Computed values

1. Pb3 Te4 Zn1 in R-3m, #166: DFT-PBEsol volume of the conventional unit cell (hexagonal axes) 731.1 Å³, number of atoms in the cell 24, volume per atom 30.46 Å³
2. calcium titanate in Imma, #74: rigid-ion Morse (force field) unit-cell volume 225.6 Å³, number of formula units Z 4
3. Ba6SbP3 in P21/m: r2SCAN+rVV10 volume of the unit cell 795.2 Å³, number of atoms in the cell 20, volume per atom 39.76 Å³
4. Co1 Pd1 Pt4 in Pmmm, #47: GAM (remark: doubtful) cell volume 91.32 Å³, number of formula units Z 1, volume per atom 15.22 Å³
5. Co1 Ru2 in P-3m1, #164: PET-OMat-S (machine-learned potential) cell volume V 38.80 Å³, number of atoms in the cell 3
6. Al1 Ru2 Ti1 in P4/mmm, #123: SevenNet-l3i5 (machine-learned potential) cell volume V 56.67 Å³, number of formula units Z 1
7. NbWS2Te2 in Cm: r2SCAN+D3(BJ) volume of the conventional unit cell 263.1 Å³, number of formula units Z 2, volume per atom 21.93 Å³
8. LiGaSi2O6 in C222: MACE-MPA-0+D3(BJ) (machine-learned potential) conventional cell volume (20 atoms) 271.3 Å³, volume per atom 13.57 Å³
9. Au3 In2 Ni4 in C2/m, #12: SevenNet-l3i5 (machine-learned potential) conventional cell volume 277.9 Å³, number of atoms in the cell 18
10. Ac3 B2 Li1 O8 in P-3m1, #164: DFT-r2SCAN unit cell volume 167.2 Å³, number of atoms in the cell 14, volume per atom 11.94 Å³
11. Pb3HgSTe3 in Pm: rSCAN cell volume 302.9 Å³, number of formula units Z 1
12. Nd6 O12 Tc1 in R-3, #148: DFT-r2SCAN conventional cell volume (hexagonal axes) 862.4 Å³, number of atoms in the cell 57, volume per atom 15.13 Å³